First-principles data

* W2NbSe6 (Cm): mBEEF density of states within about 0.2 eV of the Fermi level 0.396 states/eV per atom
* La2Pt2Ag (Cmmm): WC density of states within about 0.2 eV of the Fermi level 0.659 states/eV per atom
* SrSnSe3 (Pm-3m): r2SCAN-L density of states within about 0.2 eV of the Fermi level 0.521 states/eV per atom
* NiAs-type ScTe (P63/mmc), +3% uniaxial strain along [11-20], other dimensions held: PBEsol density of states within about 0.2 eV of the Fermi level 0.831 states/eV per atom, energy relative to the unstrained cell 6.809 meV/atom, uniaxial stress, positive in tension 2.831 GPa